LuAgC2O6 (No. 15) by DFT (r2SCAN) -> average QTAIM atomic volume of Ag 20.6 Å³, average QTAIM atomic volume of Lu 11.5 Å³, average QTAIM atomic volume of C 2.9 Å³, average QTAIM atomic volume of O 13.5 Å³
In2CdGeSbAs3 (No. 8) by DFT (PBEsol) -> Hill-averaged shear modulus G_H 25.00 GPa, E_VRH 64.98 GPa, highest Γ-point phonon frequency of the simulation cell 247.7 1/cm, mixing energy relative to CdIn2GeAs4 and CdIn2GeSb4 in the I-42m structure 11.16 meV/atom, ν (Hill average) 0.299, polycrystalline P-wave velocity 3.937 km s⁻¹
AuYS2 (No. 166), point defect H_i, defect formation energy minimized over growth conditions by r²SCAN+rVV10 with HSE06 band edges (remark: further charges may be stable) -> formation energy in the +1 charge state with the Fermi level at the valence band maximum 0.50 eV, formation energy in the -1 charge state with the Fermi level at the valence band maximum 2.97 eV
Mn3Fe2SbP6O24 (No. 1) by r²SCAN+U -> C44 50.0 GPa, C55 49.7 GPa, C66 37.2 GPa, C14 1.8 GPa, C15 12.7 GPa, C16 -3.8 GPa
Pd9LaSr2 (No. 194) by DFT (r2SCAN) -> La quadrupolar coupling magnitude 64.2 MHz, La NQR frequency ν_NQR (highest line) 13.8 MHz
PaLiCsS3 (No. 63) by r²SCAN+rVV10 -> E_form -1.8 eV/atom
SrCs2F4 (No. 139) by DFT (PBEsol) -> electron band mass 0.46 m₀
InCd3Rh2 (No. 69) by DFT (r2SCAN) -> E_form -0.3 eV/atom